Li7Cu (space group Fm-3m) by SevenNet-0 (machine-learned potential) (remark: without LO-TO splitting) → highest zone-center phonon frequency 311 cm⁻¹
Sb4O5F2 (space group P21/c) by r²SCAN+rVV10 (remark: has imaginary modes; without LO-TO splitting) → highest zone-center phonon frequency 882 cm⁻¹
La2Co3Ge (space group #166) by PET-OMat-S (machine-learned potential) (remark: without LO-TO splitting) → highest zone-center phonon frequency 239 cm⁻¹
AgCuZnGeTe4 (space group #82) by PET-MAD-S 1.6 (machine-learned potential) (remark: without LO-TO splitting) → highest zone-center phonon frequency 215 cm⁻¹
CaZr2Ir2 (space group #139), -1.5% biaxial strain in the (001) plane by HSE06 hybrid DFT (remark: without LO-TO splitting) → highest zone-center phonon frequency 247 cm⁻¹
In2AlPAs2 (space group P3m1) by PET-MAD-S 1.6 (machine-learned potential) (remark: without LO-TO splitting) → highest zone-center phonon frequency 367 cm⁻¹
SnPb2STe2 (space group #44) by PET-MAD-S 1.6 (machine-learned potential) (remark: without LO-TO splitting) → highest zone-center phonon frequency 149 cm⁻¹
Ba4SiGeO8 (space group #31), at 8 GPa by r2SCAN meta-GGA (remark: without LO-TO splitting) → highest zone-center phonon frequency 950 cm⁻¹